{"compound": "tetragonal Mn4FeNi5", "space_group": "P4/mmm", "method": "GGA-PBE", "unit cell volume (10 atoms) [Å³]": 122.7}
{"compound": "YAu2Cd", "space_group": "Fm-3m", "method": "r²SCAN", "unit cell volume [Å³]": 332.5, "number of atoms in the cell": 16}
{"compound": "Ca2ScBiO6", "space_group": "R-3", "method": "r²SCAN", "unit cell volume (hexagonal axes) [Å³]": 398.3, "number of formula units Z": 3}
{"compound": "orthorhombic CoB", "space_group": "Pnma", "method": "r²SCAN", "unit cell volume (Z = 4) [Å³]": 60.40}
{"compound": "orthorhombic HfSiO4", "space_group": "Pmma", "method": "SevenNet-l3i5 (machine-learned potential)", "unit cell volume (Z = 2) [Å³]": 276.8}
{"compound": "tetragonal Sb2O(SO4)2", "space_group": "P4_12_12", "method": "GGA-PBEsol", "unit cell volume [Å³]": 773.2, "number of formula units Z": 4}
{"compound": "trigonal MgZn5Se2Te4", "space_group": "P3m1", "method": "PET-OMat-S (machine-learned potential)", "unit cell volume [Å³]": 340.0, "number of formula units Z": 1, "volume per atom [Å³]": 28.34}
{"compound": "orthorhombic SiS2", "method": "PBEsol+D3(BJ)", "remark": "doubtful: it relaxed to a cell whose proportions differ from the given one's by over 8%", "unit cell volume (12 atoms) [Å³]": 263.2}
{"compound": "monoclinic PtMoSe4", "space_group": "C2/m", "method": "rev-vdW-DF2", "unit cell volume [Å³]": 253.3, "number of atoms in the cell": 12, "volume per atom [Å³]": 21.11}
{"compound": "tetragonal CuAl2BiSe2", "space_group": "I-4m2", "method": "PET-OMAD-S (machine-learned potential)", "unit cell volume [Å³]": 293.6, "number of atoms in the cell": 12, "volume per atom [Å³]": 24.47}
{"compound": "Ba2Sc2O5", "space_group": "P4/mmm", "method": "HSE", "unit cell volume [Å³]": 141.0, "number of atoms in the cell": 9}
{"compound": "tetragonal Sr2SeTe", "space_group": "P4/mmm", "method": "r²SCAN", "unit cell volume [Å³]": 138.1, "number of formula units Z": 1}
{"compound": "tetragonal FeCu2Zn4", "space_group": "I4/mmm", "method": "PET-OMat-S (machine-learned potential)", "unit cell volume (14 atoms) [Å³]": 200.4}
{"compound": "monoclinic W35C37", "space_group": "Cm", "method": "r²SCAN", "unit cell volume (144 atoms) [Å³]": 1499}
{"compound": "tetragonal HfZrGe2", "space_group": "P4/mmm", "method": "DFT-LDA", "unit cell volume [Å³]": 76.26, "number of formula units Z": 1}
{"compound": "AlGe5Bi2", "space_group": "Pmm2", "method": "r2SCAN+rVV10", "unit cell volume (80 atoms) [Å³]": 1924}
{"compound": "orthorhombic Sr2IrSi", "space_group": "Amm2", "method": "r2SCAN+rVV10", "unit cell volume (Z = 2) [Å³]": 218.3, "volume per atom [Å³]": 27.29}
{"compound": "K2NiF4-type Sr2VO4", "method": "r²SCAN", "unit cell volume [Å³]": 182.8, "number of atoms in the cell": 14, "volume per atom [Å³]": 13.06}
{"compound": "LiNbO3", "space_group": "C2/m", "method": "GGA-PBEsol", "unit cell volume (Z = 4) [Å³]": 237.9, "volume per atom [Å³]": 11.90}
{"compound": "Ba3GaO", "space_group": "Pm-3m", "method": "DFT-LDA", "unit cell volume (Z = 1) [Å³]": 150.0}
{"compound": "Heusler Pd2MnSn", "method": "revPBE+D3", "unit cell volume (Z = 4) [Å³]": 251.7}
{"compound": "rhombohedral Li3MoO3Cl3", "space_group": "R3", "method": "GGA-PBEsol", "unit cell volume (hexagonal axes) [Å³]": 434.3, "number of atoms in the cell": 30}
{"compound": "orthorhombic MoCoPt2", "space_group": "Cmcm", "method": "r²SCAN", "unit cell volume [Å³]": 227.8, "number of atoms in the cell": 16}
{"compound": "monoclinic Mo4Ir5Ge", "space_group": "P2_1/c", "method": "r²SCAN", "unit cell volume (80 atoms) [Å³]": 1190, "volume per atom [Å³]": 14.88}
{"compound": "orthorhombic W2MoSi6", "space_group": "Fmmm", "method": "r2SCAN+SOC", "unit cell volume [Å³]": 482.2, "number of atoms in the cell": 36}
{"compound": "monoclinic SrCaSn4", "space_group": "P2/m", "method": "WC", "unit cell volume (6 atoms) [Å³]": 186.5, "volume per atom [Å³]": 31.08}
{"compound": "Zr2Cu3AgSi4", "space_group": "C222", "method": "GGA-PBEsol", "unit cell volume (20 atoms) [Å³]": 294.2}
{"compound": "rhombohedral CdMgS2", "space_group": "R3m", "method": "r2SCAN+SOC", "unit cell volume (hexagonal axes) [Å³]": 576.5, "number of formula units Z": 6}
{"compound": "PbHg2ZnTe4", "space_group": "P-4m2", "method": "PBEsol+D3(BJ)", "unit cell volume (8 atoms) [Å³]": 279.4}
{"compound": "tetragonal TaNbS5", "space_group": "I4mm", "method": "MACE-MPA-0 (machine-learned potential)", "unit cell volume [Å³]": 490.8, "number of formula units Z": 2}
{"compound": "C10H8", "space_group": "P21/c", "method": "r2SCAN+rVV10", "unit cell volume [Å³]": 328.3, "number of formula units Z": 2, "volume per atom [Å³]": 9.120}
{"compound": "cubic MoAs2", "space_group": "Fd-3m", "method": "HSE", "unit cell volume (Z = 8) [Å³]": 1233}